DFT results

Ba6Pb2NF (Fm-3m) by r2SCAN+rVV10 -> real part of the dielectric constant at a wavelength of 633 nm 7.8, dielectric loss factor ε″ at 633 nm wavelength 14
BaRh2Ga (R-3m) by r2SCAN meta-GGA -> real part of the dielectric constant at a wavelength of 633 nm 0.88, dielectric loss factor ε″ at 633 nm wavelength 12
Sr2Mg5Zn5 (Pmmm) by r2SCAN meta-GGA -> real part of the dielectric constant at a wavelength of 633 nm -16, dielectric loss factor ε″ at 633 nm wavelength 20
delta-YH2 (Fm-3m) by r2SCAN meta-GGA -> real part of the dielectric constant at a wavelength of 633 nm 4.1, dielectric loss factor ε″ at 633 nm wavelength 0.67
La3Rh2Ag2Ge4 (Immm) by r2SCAN meta-GGA -> real part of the dielectric constant at a wavelength of 633 nm 3.6, dielectric loss factor ε″ at 633 nm wavelength 14
La2YIr4Ge3 (P-4m2) by r2SCAN meta-GGA -> real part of the dielectric constant at a wavelength of 633 nm 11, dielectric loss factor ε″ at 633 nm wavelength 14
Ti2VAl (Cmcm) by r2SCAN meta-GGA -> real part of the dielectric constant at a wavelength of 633 nm 6.4, dielectric loss factor ε″ at 633 nm wavelength 26
Y6Cu2Al (Immm) by r2SCAN meta-GGA -> real part of the dielectric constant at a wavelength of 633 nm -5.5, dielectric loss factor ε″ at 633 nm wavelength 15
NiRhIr (I4mm) by r2SCAN meta-GGA -> real part of the dielectric constant at a wavelength of 633 nm -27, dielectric loss factor ε″ at 633 nm wavelength 29
Y5IrAu2 (Pbam) by r2SCAN meta-GGA -> real part of the dielectric constant at a wavelength of 633 nm -2.5, dielectric loss factor ε″ at 633 nm wavelength 15
Y2CuAl3 (P63/mmc) by r2SCAN meta-GGA -> real part of the dielectric constant at a wavelength of 633 nm -0.13, dielectric loss factor ε″ at 633 nm wavelength 20
Mg2Ag7Al2 (Imm2) by r2SCAN meta-GGA -> real part of the dielectric constant at a wavelength of 633 nm -13, dielectric loss factor ε″ at 633 nm wavelength 21
Y3In3TiS8 (R-3m) by r2SCAN+rVV10 -> real part of the dielectric constant at a wavelength of 633 nm 6.6, dielectric loss factor ε″ at 633 nm wavelength 2.8
BaPtAuZn2 (I4mm) by r2SCAN meta-GGA -> real part of the dielectric constant at a wavelength of 633 nm -11, dielectric loss factor ε″ at 633 nm wavelength 15
MgNbNi2 (P4/mmm) by r2SCAN meta-GGA -> real part of the dielectric constant at a wavelength of 633 nm -7.0, dielectric loss factor ε″ at 633 nm wavelength 17
Zr3Pd2In3 (P-62m) by r2SCAN meta-GGA -> real part of the dielectric constant at a wavelength of 633 nm -0.03, dielectric loss factor ε″ at 633 nm wavelength 22
FeNi2AuN (P4/mmm) by r2SCAN meta-GGA -> real part of the dielectric constant at a wavelength of 633 nm 0.63, dielectric loss factor ε″ at 633 nm wavelength 17
AuIr2Te4 (Fd-3m) by r2SCAN+rVV10 -> real part of the dielectric constant at a wavelength of 633 nm 9.7, dielectric loss factor ε″ at 633 nm wavelength 17
La5Ni2Ga (I4/mcm) by r2SCAN meta-GGA -> real part of the dielectric constant at a wavelength of 633 nm -8.0, dielectric loss factor ε″ at 633 nm wavelength 21
CrIrAl2 (Fm-3m) by r2SCAN meta-GGA -> real part of the dielectric constant at a wavelength of 633 nm 5.0, dielectric loss factor ε″ at 633 nm wavelength 12
Zr2Co2Al (P4/mbm) by r2SCAN meta-GGA -> real part of the dielectric constant at a wavelength of 633 nm 1.9, dielectric loss factor ε″ at 633 nm wavelength 26
Ca2Ag3Au (Cm) by r2SCAN meta-GGA -> real part of the dielectric constant at a wavelength of 633 nm -12, dielectric loss factor ε″ at 633 nm wavelength 18
ZrZn11Al (C2/m) by r2SCAN meta-GGA -> real part of the dielectric constant at a wavelength of 633 nm 10, dielectric loss factor ε″ at 633 nm wavelength 36
Y3RuPt2 (Cmmm) by r2SCAN meta-GGA -> real part of the dielectric constant at a wavelength of 633 nm -5.2, dielectric loss factor ε″ at 633 nm wavelength 13
TaFe2Ir (P4/mmm) by r2SCAN meta-GGA -> real part of the dielectric constant at a wavelength of 633 nm 1.0, dielectric loss factor ε″ at 633 nm wavelength 28
Sc2IrGe3 (Cm) by r2SCAN meta-GGA -> real part of the dielectric constant at a wavelength of 633 nm 2.0, dielectric loss factor ε″ at 633 nm wavelength 25
Sc3RuZn2 (P4/mmm) by r2SCAN meta-GGA -> real part of the dielectric constant at a wavelength of 633 nm 3.3, dielectric loss factor ε″ at 633 nm wavelength 18
V5Ru6Pt (Immm) by r2SCAN meta-GGA -> real part of the dielectric constant at a wavelength of 633 nm 8.7, dielectric loss factor ε″ at 633 nm wavelength 48
Mg4Ag3 (R-3) by r2SCAN meta-GGA -> real part of the dielectric constant at a wavelength of 633 nm -20, dielectric loss factor ε″ at 633 nm wavelength 28
La2PdAs (Cmcm) by r2SCAN+rVV10 -> real part of the dielectric constant at a wavelength of 633 nm 5.1, dielectric loss factor ε″ at 633 nm wavelength 10
ThCu4Au (F-43m) by r2SCAN meta-GGA -> real part of the dielectric constant at a wavelength of 633 nm 9.7, dielectric loss factor ε″ at 633 nm wavelength 33
Y4BiSb2As (P2/m) by r2SCAN+rVV10 -> real part of the dielectric constant at a wavelength of 633 nm 8.4, dielectric loss factor ε″ at 633 nm wavelength 11